Formula  Space group  Method  Result
rhombohedral Sn3Mg2SeTe4  R3m  DFT (PBEsol)  volume of the unit cell (hexagonal axes) 843.7 Å³; number of formula units Z 3; volume per atom 28.12 Å³
monoclinic Rb2Al2SeS3  Pm  DFT (r2SCAN)  volume of the unit cell (8 atoms) 260.0 Å³
monoclinic Mg4SSeTe2  C2/m  DFT (PBEsol)  volume of the unit cell 354.8 Å³; number of formula units Z 2; volume per atom 22.18 Å³
N-phase NaNbO3  -  DFT (PBE)  volume of the unit cell (hexagonal axes) 370.0 Å³; number of atoms in the cell 30
hexagonal Nb4WC2N3  P-6m2  mBEEF  volume of the unit cell (Z = 1) 107.1 Å³
hexagonal VNbS4  P-6m2  rVV10  volume of the unit cell 114.4 Å³; number of formula units Z 1
AlBiS2  P2/c  PET-OMat-S (machine-learned potential)  volume of the unit cell (8 atoms) 179.4 Å³
ZnBe2V2O8  P-3  DFT (r2SCAN)  volume of the unit cell (Z = 1) 143.1 Å³
tetragonal CoSn2  I4/mcm  DFT (r2SCAN)  volume of the unit cell (Z = 4) 216.2 Å³
monoclinic Mg2Au3Ag4  C2/m  MS-PBEl  volume of the unit cell (18 atoms) 308.9 Å³; volume per atom 17.16 Å³
tetragonal Mg2NiF6  P4_2/mnm  PBE+U  volume of the unit cell 204.3 Å³; number of formula units Z 2; volume per atom 11.35 Å³
Zr3Te2  I4/mmm  r²SCAN+rVV10  volume of the unit cell 256.1 Å³; number of formula units Z 2